* Ga2I6Sn (R3): HSE06 computed least direct gap 2.63 eV, computed band gap with spin-orbit coupling 2.40 eV, computed least direct gap with spin-orbit coupling 2.49 eV
* Ag2GeSeTe2 (Cmc21): HSE06 computed least direct gap 0.69 eV, computed band gap with spin-orbit coupling 0.50 eV
* Li3FeN2 (Ibam): HSE06 computed least direct gap 3.40 eV
* Dy2O7Pt2 pyrochlore: HSE06 (remark: 4f levels left out) computed least direct gap 3.61 eV